1. Co6Li2CdSi3 in Cmmm, on the lattice of Co6Zn2CdSi3: PBEsol+DMFT Sommerfeld parameter γ 23.40 mJ/(mol K²)
2. YCo2P2 in Fmmm: PBEsol+DMFT Sommerfeld parameter γ 29.345 mJ/(mol K²)